First-principles data

Nb5GaSb2 [No. 140]; DFT (r2SCAN); cell volume (Z = 4): 584.3 Å³